Crystal  Functional  Remark  Vibrational entropy at 300 K [k_B per atom]  Zero-point energy [meV/atom]
a-Ti23.5Ta6.8Lu2.3O67.4  r2SCAN+rVV10  a learned potential made the glass  2.18  73.4
a-Si20.7Al10.5Zr3.9O64.9  r2SCAN+rVV10  a learned potential made the glass; the cells have voids  1.76  96.8
a-Zn28.8In16.9O54.2  r2SCAN+rVV10  a learned potential made the glass  2.83  57.8
a-SiB1.326 (density 2.421 g/cm³)  r2SCAN+rVV10  a learned potential made the glass  1.60  90.2
a-Si24.8Zn12.8O62.4  r2SCAN+rVV10  a learned potential made the glass  2.03  92.5
a-Zr24Si9.3O66.7  r2SCAN+rVV10  a learned potential made the glass  2.08  78.4
amorphous W50Mo31Si19  DFT-r2SCAN  a learned potential made the glass  3.93  34.4
amorphous Al82Sr13Zr5 oxide  r2SCAN+rVV10  a learned potential made the glass  1.84  85.2
a-Te–O–Li (26.7 at.% Te, 60 at.% O and 13.3 at.% Li)  r2SCAN+rVV10  a learned potential made the glass  2.78  63.4
a-Al28Ca8.5Si5.9O47.8N9.8  r2SCAN+rVV10  a learned potential made the glass  1.74  88.6
a-AsTeSe (atomic ratio As:Te:Se = 50:16:34)  r2SCAN+rVV10  a learned potential made the glass  5.11  25.1
HfSiON glass (28.8 at.% Hf, 9.6 at.% Si, 30.8 at.% O and 30.8 at.% N)  r2SCAN+rVV10  a learned potential made the glass  2.26  77.6
a-Hf17.8Al9.1Ti8O65.2  r2SCAN+rVV10  a learned potential made the glass  2.15  74.9
amorphous Fe75B20Zr5  DFT-r2SCAN  a learned potential made the glass  3.02  48.7
a-Ge23.3Zr10O66.7  r2SCAN+rVV10  a learned potential made the glass  2.26  76.0
amorphous Sn53In47 oxide  r2SCAN+rVV10  a learned potential made the glass  2.50  65.2